With HSE06+SOC, we obtain for ullmannite-type IrSbSe a Seebeck coefficient at zero doping and 900 K with 1/τ(E) ∝ DOS(E) of 852 uV/K.
Calculations on Ni12GaSn3 in P4/mmm, #123 with r2SCAN+SOC yield a spin part of the magnetisation of 0.09 T.
With r2SCAN+U+rVV10, we obtain for VNICl3 in P-1, #2 a V root mean square displacement (1D RMSD) at 298 K of 0.128 Å, a N root mean square displacement (1D RMSD) at 298 K of 0.146 Å, an I root mean square displacement (1D RMSD) at 298 K of 0.159 Å and a Cl root mean square displacement (1D RMSD) at 298 K of 0.148 Å.
With r2SCAN, we obtain for YSbO4 in P21/c, #14 a Vzz at the Y nucleus of 7.72 ×10²¹ V/m², an asymmetry parameter of the electric field gradient at Y of 0.83, a Vzz at the Sb nucleus of 6.09 ×10²¹ V/m², an asymmetry parameter of the electric field gradient at Sb of 0.40, a magnitude of CQ(Sb) of 80.0 MHz and a highest nuclear quadrupole resonance frequency of antimony of 23.3 MHz.